Computed values

We ran r2SCAN+rVV10 on triclinic NpSe4Cl6 in P-1, No. 2 and found that its onset of opposite-spin states below the top of the valence band is 0.89 eV and its onset of opposite-spin states above the bottom of the conduction band is 0.02 eV.
We ran r2SCAN+U on rhombohedral Sc2MnMgO6 in R-3, No. 148 and found that its onset of opposite-spin states below the top of the valence band is 0.04 eV and its onset of opposite-spin states above the bottom of the conduction band is 0.57 eV.
We ran r2SCAN+U+rVV10 on orthorhombic CrScO2Br2 in Pmm2, No. 25 and found that its onset of opposite-spin states below the top of the valence band is 0.49 eV and its onset of opposite-spin states above the bottom of the conduction band is 1.25 eV.
We ran r2SCAN+U on ErMnO3 in P63cm and found that its onset of opposite-spin states below the top of the valence band is 0.48 eV and its onset of opposite-spin states above the bottom of the conduction band is 0.61 eV.
When triclinic MoS2O8 in P-1, No. 2 is calculated with r2SCAN+U+rVV10, the onset of opposite-spin states below the top of the valence band is 1.02 eV and the onset of opposite-spin states above the bottom of the conduction band is 1.21 eV.
We ran r2SCAN+U on CaV2O(PO4)2 in Pnma and found that its onset of opposite-spin states below the top of the valence band is 2.35 eV and its onset of opposite-spin states above the bottom of the conduction band is 1.24 eV.
We ran r2SCAN+rVV10 on triclinic C16H20CoO10 in P-1, No. 2 and found that its onset of opposite-spin states below the top of the valence band is 0.40 eV and its onset of opposite-spin states above the bottom of the conduction band is 0.68 eV.
When AlMo4Te4Se4 in F-43m is calculated with r²SCAN, the onset of opposite-spin states below the top of the valence band is 0.00 eV and the onset of opposite-spin states above the bottom of the conduction band is 0.82 eV.
We ran r2SCAN+U on RbSrPuCl6 in P-31c and found that its onset of opposite-spin states below the top of the valence band is 1.95 eV and its onset of opposite-spin states above the bottom of the conduction band is 1.68 eV.
When monoclinic CrInAc2S6 in P2_1/c, No. 14 is calculated with r²SCAN, the onset of opposite-spin states below the top of the valence band is 0.02 eV and the onset of opposite-spin states above the bottom of the conduction band is 0.60 eV.
We ran r2SCAN+rVV10 on C6H10Br2Cl2CuN8 in P21/c and found that its onset of opposite-spin states below the top of the valence band is 0.44 eV and its onset of opposite-spin states above the bottom of the conduction band is 2.09 eV.
When CaVF4 in C2/c is calculated with r2SCAN+U, the onset of opposite-spin states below the top of the valence band is 4.85 eV and the onset of opposite-spin states above the bottom of the conduction band is 0.48 eV.